Simulation summary

Task: estimate the GFN1-xTB (tight binding) result for CoNi2Si6 (cobalt nickel silicide) (Immm).
Answer: unit cell volume 259.1 Å³ and number of formula units Z 2

Task: estimate the r2SCAN+rVV10 result for In4AsP3 (Amm2).
Answer: cell volume V 418.1 Å³ and number of formula units Z 2

Q: What does r2SCAN+rVV10 give for intermetallic CsTi6SnBi3 (C2/m)?
A: The unit-cell volume (44 atoms) is 1062 Å³.

Q: What does r2SCAN+U give for CuMnMoO5 (C2/c)?
A: The volume of the unit cell is 418.6 Å³ and the number of formula units Z is 4.

Task: estimate the EAM (force field) result for intermetallic Co2Pd3Pt3 (Fmmm) (remark: not the ground state).
Answer: unit cell volume 443.2 Å³ and number of atoms in the cell 32

Task: estimate the r2SCAN+D4 result for ThH2I2 (P-3m1).
Answer: unit cell volume (Z = 1) 114.5 Å³ and volume per atom 22.90 Å³

Task: estimate the r2SCAN result for intermetallic Os4Ga12Al (C2/m).
Answer: unit-cell volume (34 atoms) 527.3 Å³ and volume per atom 15.51 Å³

Q: What does PBE+D3(BJ) give for TiPtSe4 (titanium platinum selenide) (P2/m)?
A: The cell volume is 124.4 Å³ and the number of atoms in the cell is 6.